Calculated properties

When Nb₂FeNiSn₂ (space group I4̄2d) is calculated with DFT-r2SCAN, the energy above hull is 0.0 meV/atom, the cohesive energy is 5.01 eV/atom, the density is 8.47 g/cm³ and the formation energy with spin-orbit coupling is -0.228 eV/atom.

We ran DFT-r2SCAN on ThPtAl4Ge2 (space group R-3m) and found that its quadrupole coupling size (Ge) is 15.0 MHz and its highest NQR line (Ge) is 2.51 MHz.

When a random alloy of CuGaTe0.208Se1.792 (space group I-42d) is calculated with r2SCAN+rVV10, the mean nearest neighbour distances (Cu–Te) is 2.53 Å, the mean nearest neighbour distances (Cu–Se) is 2.40 Å, the mean nearest neighbour distances (Ga–Te) is 2.58 Å and the mean nearest neighbour distances (Ga–Se) is 2.43 Å.

We ran DFT-r2SCAN on ordered SnS₀.₆Se₀.₄ (space group C2/m) (remark: without LO-TO splitting) and found that its top optical phonon is 193 cm-1.

We ran DFT-r2SCAN on Ta3VMn2 (space group P4/mmm) and found that its bulk modulus is 212 GPa.

When BeAlH₅ (space group C2/c) is calculated with DFT-r2SCAN, the volume is 9 Å³/atom.

We ran r2SCAN+U on K₂Mn(SeO₄)₂·2H₂O (space group P1̄) and found that its quadrupole coupling size (Mn) is 15.3 MHz, its highest NQR line (Mn) is 4.32 MHz, its field gradient Vzz (Se) is -2.58 ×10²¹ V/m² and its field gradient's asymmetry (Se) is 0.52.

When Nd₄MgRu (space group F4̄3m) is calculated with DFT-r2SCAN, the elastic constant (C11) is 78.6 GPa, the elastic constant (C12) is 36.1 GPa and the elastic constant (C44) is 21.1 GPa.

We ran PBEsol+DMFT on TaCo₃ (space group R3̄m) and found that its largest lasting moment of a d shell in the paramagnet is 0.248 μB, its largest instantaneous moment of a d shell is 1.446 μB and its mass enhancement of the quasiparticles is 1.504.

We ran PET-MAD-S 1.6+D3(BJ) (machine-learned potential) on ordered AlP₀.₅Sb₀.₅ (space group R3m) (at a pressure of 3 GPa) and found that its mean lattice thermal conductivity at 300 K is 33.38 W/(m K), its lattice thermal conductivity across the c axis at 300 K is 35.62 W/(m K), its lattice thermal conductivity along the c axis at 300 K is 28.90 W/(m K) and its mean lattice thermal conductivity at 300 K with a single isotope of each element is 33.89 W/(m K).

When Zr₄Ti₂TaBi (space group Amm2) is calculated with DFT-PBEsol (remark: without LO-TO splitting), the top optical phonon is 221 cm-1.

We ran r2SCAN+rVV10 on TlSbP₂S₆ (space group P2₁) and found that its elastic constant (C44) is 18.1 GPa, its elastic constant (C55) is 14.2 GPa, its elastic constant (C66) is 11.4 GPa, its elastic constant (C15) is 2.5 GPa, its elastic constant (C25) is 0.0 GPa and its elastic constant (C35) is 3.5 GPa.

When V₃MoMn₂ (space group P4/mmm) is calculated with DFT-r2SCAN, the plasma frequency is 3.58 eV, the rms Fermi velocity is 4.33 ×10⁵ m/s, the resistivity times mean free path is 17.5 ×10⁻¹⁶ Ω m², the lowest plasma frequency is 1.38 eV, the highest plasma frequency is 4.27 eV and the resistivity times mean free path along best axis is 12.6 ×10⁻¹⁶ Ω m².

We ran r2SCAN+U on Co3O2F4 (space group P21/c) and found that its nearest neighbours (Co–O) is 1.75 Å and its nearest neighbours (Co–F) is 2.00 Å.

When Th₂Mn₂Si₂C (space group C2/m) is calculated with DFT-r2SCAN, the nearest neighbours (Mn–C) is 1.92 Å, the nearest neighbours (Mn–Si) is 2.48 Å and the nearest neighbours (Th–C) is 2.67 Å.

When TiV₂C₂ (space group Immm) is calculated with optB86b-vdW, the volume is 11 Å³/atom.

We ran rev-vdW-DF2 on elemental selenium (space group C222₁) (ε_[010] = -2%, uniaxial) and found that its lattice constant a is 5.395 Å, its lattice constant b is 8.746 Å, its lattice constant c is 4.790 Å, its density is 4.641 g/cm³, its mean distance to the nearest neighbour is 2.305 Å and its shortest distance from Se to its first shell of neighbours is 2.305 Å. As measured, unstrained Se (grey, P3121) has a density of 4810 kg/m³, or 4.81 g/cm³.

When Sc₄CoRhCu₂ (space group R3̄m) is calculated with DFT-r2SCAN, the electrons per atom (filled shells, Sc 3d) is 1.9, the band centre from the Fermi level (filled shells, Sc 3d) is -2.01 eV, the electrons per atom (filled shells, Co 3d) is 7.9, the band centre from the Fermi level (filled shells, Co 3d) is -1.90 eV, the electrons per atom (filled shells, Rh 4d) is 8.5 and the band centre from the Fermi level (filled shells, Rh 4d) is -2.76 eV.

When BaPt3Cu2 (space group P6/mmm) (-1.2% uniaxial strain along [0001]) is calculated with DFT-r2SCAN, the mean transverse strain is 0.393 %.

When Fe₂PaWO₈ (space group I4̄m2) is calculated with r2SCAN+U shifted to the HSE06 gap, the refractive index at long wavelengths is 2.39, the electronic permittivity is 5.72, the refractive index at 589 nm is 2.44, the birefringence at long wavelengths is 0.021 and the onset of direct absorption at 1 per μm is 1.83 eV.

When Sr₄PbO₅ (space group I4) is calculated with DFT-r2SCAN, the nearest neighbours (Pb–O) is 2.21 Å and the nearest neighbours (Sr–O) is 2.52 Å.

When ZrRhIrIn (space group I4̄m2) is calculated with DFT-r2SCAN, the bulk modulus is 197 GPa.

When MnAlO3 (space group P-1) is calculated with r2SCAN+U (on a learned potential's structures, which DFT didn't relax again where its forces were small, with any size correction from that potential's own relaxations), the migration barrier for interstitial H along the easiest path is 0.8 eV.

We ran DFT-r2SCAN on O3-type sodium thiochromite (space group R3̄m) and found that its bulk over shear modulus is 1.51, its longitudinal sound speed is 6.19 km/s, its transverse sound speed is 3.67 km/s, its mean sound speed is 4.06 km/s, its Debye temperature is 463 K and its minimum lattice thermal conductivity is 1.1 W/(m K).

We ran r2SCAN+U on MnPtTeO₆ (space group P3̄1c) and found that its density is 7.38 g/cm³ and its energy above competing phases is -14 meV/atom.

When Ti4Ta2WMo2 (space group P-1) is calculated with DFT-r2SCAN, the electrons per atom (filled shells, Ti 3d) is 2.8, the band centre from the Fermi level (filled shells, Ti 3d) is -1.42 eV, the electrons per atom (filled shells, Ta 5d) is 4.0, the band centre from the Fermi level (filled shells, Ta 5d) is -1.99 eV, the electrons per atom (filled shells, W 5d) is 5.1 and the band centre from the Fermi level (filled shells, W 5d) is -1.89 eV.

When In₂S₂Se (space group R3̄m) (lattice fixed to that of Sb₂S₂Se) is calculated with rev-vdW-DF2, the bulk modulus is 20 GPa.

We ran r2SCAN+rVV10 on NiTe₂Se₂ (space group C2/m) and found that its magnetisation is 0.023 T and its spin polarisation at Fermi level is 35 %.

When hexagonal barium cobaltate is calculated with r2SCAN+U, the energy above hull is 0.0 meV/atom and the density is 6.13 g/cm³. When it is measured, the density is 6.1 g/cm³ (BaNiO3 type).

When Ta₄BS₅ (space group C2/m) is calculated with DFT-r2SCAN, the states at the Fermi level per eV per atom of its element (Ta 5d) is 0.36, the states at the Fermi level per eV per atom of its element (B 2p) is 0.026 and the states at the Fermi level per eV per atom of its element (S 3p) is 0.075.

When ScSb₃S₆ (space group P2₁/m) is calculated with r2SCAN+rVV10 and r2SCAN, the electron Frohlich coupling is 1.42, the electron polaron binding is 38 meV, the electron polaron mass is 0.79 m_e, the hole Frohlich coupling is 1.98, the hole polaron binding is 53 meV and the mean longitudinal polar phonon is 26 meV.

We ran r2SCAN shifted to the HSE06 gap on Mg₆SnO₈ (space group Fm3̄m) and found that its onset of direct absorption at 10 per μm is 6.32 eV, its direct absorption at 589 nm is 0.00 per μm and its efficiency of an ideal solar cell 0.5 μm thick by direct absorption is 0.0 %.